Compound & Symmetry & Method & Remark & Result \\
\hline
Mn2 V3 & P4/mmm, No. 123 & DFT-r2SCAN & - & unit cell volume (Z = 2) 129.9 Å³ \\
F6 Li1 P1 & R-3, No. 148 & DFT-PBE & - & unit cell volume (hexagonal axes) 292.2 Å³; number of atoms in the cell 24 \\
Pb1 S3 Te1 Zn3 & P3m1, No. 156 & DFT-PBEsol & - & unit cell volume 195.8 Å³; number of atoms in the cell 8 \\
O5 Pt2 Y2 & P42/m, No. 84 & DFT-PBEsol & - & unit cell volume (18 atoms) 222.7 Å³ \\
N3 Ta1 V2 & P63mc, No. 186 & DFT-r2SCAN & - & unit cell volume (Z = 2) 136.4 Å³ \\
Ba2 Ge2 In3 & C2/m, No. 12 & DFT-r2SCAN & - & unit cell volume (Z = 2) 414.7 Å³ \\
I3 Y1 & P63/m, No. 176 & DFT-r2SCAN & - & unit cell volume (Z = 2) 376.2 Å³; volume per atom 47.03 Å³ \\
cubic K3Sb & Fm-3m & DFT-PBEsol & doubtful & unit cell volume 579.6 Å³; number of atoms in the cell 16 \\
FeNiSi2 & P21 & DFT-PBE & - & unit cell volume 88.91 Å³; number of atoms in the cell 8 \\
O3 Sc2 & R3m, No. 160 & CHGNet 0.3.0 (machine-learned potential) & - & unit cell volume (hexagonal axes, 15 atoms) 188.1 Å³ \\
Co1 Li1 N1 & P21/c, No. 14 & r²SCAN+rVV10 & - & unit cell volume 122.2 Å³; number of formula units Z 4; volume per atom 10.18 Å³ \\
Sn3C5 & P-43m & DFT-PBEsol & - & unit cell volume (8 atoms) 102.3 Å³ \\
MnTi2O4 & Fd-3m & PET-OMat-S (machine-learned potential) & - & unit cell volume 650.6 Å³; number of formula units Z 8 \\
Cd1 Mg4 O5 & I-4m2, No. 119 & DFT (LDA) & - & unit cell volume 250.5 Å³; number of formula units Z 2 \\
Ga1 Ni1 Sr1 Zn2 & Imm2, No. 44 & DFT-r2SCAN & - & unit cell volume 189.5 Å³; number of atoms in the cell 10 \\
Hf3 Sc1 Zr3 & P63/m, No. 176 & DFT-r2SCAN & - & unit cell volume (14 atoms) 322.6 Å³ \\
Cu2 Dy3 Ga3 & Cmcm, No. 63 & DFT-r2SCAN & - & unit cell volume 634.9 Å³; number of atoms in the cell 32 \\
InBAl2N4 & Cm & DFT-PBEsol & - & unit cell volume (Z = 2) 165.1 Å³ \\
Co1 O1 & Cmc21, No. 36 & DFT-PBE & - & unit cell volume 90.92 Å³; number of formula units Z 4 \\
Mo31 O48 V1 & R3, No. 146 & r²SCAN+U & - & unit cell volume (hexagonal axes) 2875 Å³; number of formula units Z 3 \\
H2TeAsF5 & P21 & r²SCAN+D3(BJ) & doubtful: the cells may differ in a second way, such as a distortion that only some of them made, so their differences needn't come from the stated change & unit cell volume 281.2 Å³; number of formula units Z 2; volume per atom 15.62 Å³ \\
Al4 Ga3 P7 & I-4m2, No. 119 & GFN1-xTB (tight binding) & - & unit cell volume 611.7 Å³; number of formula units Z 2; volume per atom 21.85 Å³ \\
Ga1 Li1 S1 Se1 & I212121, No. 24 & DFT-PBEsol & - & unit cell volume (16 atoms) 340.0 Å³ \\
Ge1 Hf1 O4 & Cmmm, No. 65 & PET-OMat-S (machine-learned potential) & - & unit cell volume (12 atoms) 135.1 Å³ \\